First-principles data

## monoclinic CsK$_2$HgF$_6$ (space group P2$_1$/c, monoclinic)
r²SCAN results
largest sphere-integrated spin magnetic moment: 0.34 Bohr magnetons
total energy of the lowest non-AM ordering minus that of the lowest AM ordering: -1.3 meV per magnetic atom

## monoclinic BaNiFeF$_7$ (space group Cc, monoclinic)
r²SCAN+U results
largest sphere-integrated spin magnetic moment: 4.02 Bohr magnetons
total energy of the lowest non-AM ordering minus that of the lowest AM ordering: -0.9 meV per magnetic atom

## hexagonal HfCoSn (space group P$\bar{6}$2m, hexagonal)
r²SCAN results
largest sphere-integrated spin magnetic moment: 1.24 Bohr magnetons
splitting between spin-up and spin-down bands averaged over the top 1 eV of filled states: 0.010 eV
avg. spin splitting (CBM to CBM + 1 eV): 0.016 eV
largest transport spin polarization: 0.0 %
total energy of the lowest non-AM ordering minus that of the lowest AM ordering: 24 meV per magnetic atom

## tetragonal CrPdAu$_6$ (space group P4/mmm, tetragonal)
r²SCAN results
largest sphere-integrated spin magnetic moment: 3.87 Bohr magnetons

## rhombohedral MgNiGa$_4$O$_8$ (space group R3m, rhombohedral)
r²SCAN+U results
largest sphere-integrated spin magnetic moment: 1.68 Bohr magnetons

## AlCrSe3 (space group P21/m)
r²SCAN+rVV10 results
largest sphere-integrated spin magnetic moment: 2.92 Bohr magnetons

## orthorhombic Ba$_2$MnSnSe$_5$ (space group Cmc2$_1$, orthorhombic)
r²SCAN+rVV10 results
largest sphere-integrated spin magnetic moment: 4.40 Bohr magnetons
total energy of the lowest non-AM ordering minus that of the lowest AM ordering: -3.9 meV per magnetic atom

## rhombohedral VTe$_2$ (space group R$\bar{3}$m, rhombohedral)
r²SCAN+rVV10 results
largest sphere-integrated spin magnetic moment: 1.24 Bohr magnetons
total energy of the lowest non-AM ordering minus that of the lowest AM ordering: -2.0 meV per magnetic atom

## Li2RuF6 (space group No. 136)
r²SCAN results
largest sphere-integrated spin magnetic moment: 1.17 Bohr magnetons
total energy of the lowest non-AM ordering minus that of the lowest AM ordering: -0.7 meV per magnetic atom

## monoclinic Na$_2$CeYTe$_4$ (space group P2/m, monoclinic)
r²SCAN+rVV10 results
largest sphere-integrated spin magnetic moment: 1.04 Bohr magnetons

## V2AuN (space group No. 166)
r²SCAN results
largest sphere-integrated spin magnetic moment: 0.76 Bohr magnetons

## trigonal Sr$_3$MnHf$_2$O$_9$ (space group P$\bar{3}$m1, trigonal)
r²SCAN+U results
largest sphere-integrated spin magnetic moment: 2.59 Bohr magnetons

## monoclinic Ba$_2$AcPuO$_6$ (space group P2$_1$/c, monoclinic)
r²SCAN+U results
largest sphere-integrated spin magnetic moment: 2.80 Bohr magnetons
total energy of the lowest non-AM ordering minus that of the lowest AM ordering: -1.6 meV per magnetic atom

## ordered TiI2.5Br0.5 (space group Amm2)
r²SCAN+U+rVV10 results
largest sphere-integrated spin magnetic moment: 0.86 Bohr magnetons

## UMoO5 (space group No. 54)
r²SCAN+U results
largest sphere-integrated spin magnetic moment: 0.90 Bohr magnetons
total energy of the lowest non-AM ordering minus that of the lowest AM ordering: -4.6 meV per magnetic atom

## tetragonal CsNa$_2$TcO$_4$ (space group I$\bar{4}$2m, tetragonal)
r²SCAN results
largest sphere-integrated spin magnetic moment: 0.92 Bohr magnetons

## orthorhombic MgInCrS$_4$ (space group Imma, orthorhombic)
r²SCAN results
largest sphere-integrated spin magnetic moment: 2.79 Bohr magnetons
total energy of the lowest non-AM ordering minus that of the lowest AM ordering: -27 meV per magnetic atom

## orthorhombic Mn$_2$OF$_3$ (space group Cmcm, orthorhombic)
r²SCAN+U results
largest sphere-integrated spin magnetic moment: 4.02 Bohr magnetons
total energy of the lowest non-AM ordering minus that of the lowest AM ordering: -20 meV per magnetic atom

## orthorhombic Gd$_3$Os (space group Pnma, orthorhombic)
r²SCAN results
largest sphere-integrated spin magnetic moment: 7.16 Bohr magnetons
total energy of the lowest non-AM ordering minus that of the lowest AM ordering: -11 meV per magnetic atom

## tetragonal EuCu$_2$Si$_2$ (space group I4/mmm, tetragonal)
r²SCAN results
largest sphere-integrated spin magnetic moment: 6.66 Bohr magnetons

## rhombohedral V$_2$PtN (space group R$\bar{3}$m, rhombohedral)
r²SCAN results
largest sphere-integrated spin magnetic moment: 0.56 Bohr magnetons

## tetragonal Ba$_2$MnTe$_2$F$_2$ (space group P$\bar{4}$m2, tetragonal)
r²SCAN+rVV10 results
largest sphere-integrated spin magnetic moment: 4.30 Bohr magnetons

## LaSc3 (space group P-6m2)
r²SCAN results
largest sphere-integrated spin magnetic moment: 0.36 Bohr magnetons

## orthorhombic Ti$_{11}$Co$_4$Al$_9$ (space group Cmmm, orthorhombic)
r²SCAN results
largest sphere-integrated spin magnetic moment: 0.84 Bohr magnetons
splitting between spin-up and spin-down bands averaged over the top 1 eV of filled states: 0.019 eV
avg. spin splitting (CBM to CBM + 1 eV): 0.022 eV
largest transport spin polarization: 9 %